compound & space group & theory & result \\
\hline
SnAs2 & Pa-3 & r2SCAN+rVV10 & volume of the unit cell 286.1 Å³; number of formula units Z 4 \\
rhombohedral AuTi2C & R3m & HSE06 & conventional cell volume (hexagonal axes) 165.0 Å³; number of atoms in the cell 12 \\
cubic PtRbCsCl6 & F-43m & PBE & cell volume V 1133 Å³; number of formula units Z 4 \\
rhombohedral ScAlYLaO6 & R3 & MACE-MPA-0 (machine-learned potential) & unit-cell volume (hexagonal axes) 427.5 Å³; number of formula units Z 3 \\
orthorhombic NbTmSr2O6 & Imm2 & r2SCAN & conventional cell volume 284.2 Å³; number of atoms in the cell 20 \\
full-Heusler MnCo2Si & - & r2SCAN & unit-cell volume (Z = 4) 174.7 Å³ \\
cubic ZnMgEu2 & Fm-3m & PBE & volume of the conventional unit cell 463.0 Å³; number of formula units Z 4 \\
tetragonal CrNbO4 (chromium niobate) & I-4m2 & MACE-MPA-0 (machine-learned potential) & unit cell volume 150.7 Å³; number of formula units Z 2; volume per atom 12.56 Å³ \\
hexagonal Zr2SbP & P63/mmc & optB86b-vdW & unit cell volume (8 atoms) 168.5 Å³; volume per atom 21.06 Å³ \\
LaIr2Zn2 & I4/mmm & MACE-MPA-0 (machine-learned potential) & unit cell volume (10 atoms) 193.1 Å³ \\
rhombohedral Ca2TeI2 & R-3m & r2SCAN+rVV10 & cell volume (hexagonal axes) 553.5 Å³; number of formula units Z 3 \\
hexagonal ZrHf3C2N2 & P-6m2 & SG4 & volume of the conventional unit cell 95.24 Å³; number of atoms in the cell 8; volume per atom 11.91 Å³ \\
cubic K3TeH & Pm-3m & r2SCAN & conventional cell volume (5 atoms) 152.1 Å³ \\
orthorhombic TiSi (titanium monosilicide) & Cmmm & r2SCAN+rVV10 & cell volume V 57.29 Å³; number of formula units Z 2 \\
triclinic In20Bi12TeSe47 & P1 & HSEsol & cell volume 2291 Å³; number of atoms in the cell 80 \\
rhombohedral Cr2Ti4HfN7 & R3m & PBE & unit cell volume (hexagonal axes, 42 atoms) 407.6 Å³; volume per atom 9.704 Å³ \\
L12 Pt3Cr & - & optB86b-vdW & volume of the unit cell 58.88 Å³; number of atoms in the cell 4 \\
orthorhombic CoPtCsF5 & Imma & PBE+U & unit-cell volume (Z = 4) 558.1 Å³ \\
NiNb2O6 & Pbcn & vdW-DF3-opt2 & volume of the unit cell 399.2 Å³; number of formula units Z 4; volume per atom 11.09 Å³ \\
orthorhombic PbIn & Fddd & r2SCAN & unit-cell volume 464.1 Å³; number of formula units Z 8 \\
ZnPt2Si2 & C2/m & PET-OMAD-S (machine-learned potential) & unit cell volume (10 atoms) 158.6 Å³ \\
rhombohedral Al3In2P4As & R3m & HSE06 & conventional cell volume (hexagonal axes, 30 atoms) 689.4 Å³ \\
trigonal Sn2Au2LaBa & P-3m1 & r2SCAN & unit cell volume 174.4 Å³; number of atoms in the cell 6 \\
trigonal SnGe5Se5Te & P3m1 & r2SCAN & cell volume V 302.1 Å³; number of atoms in the cell 12 \\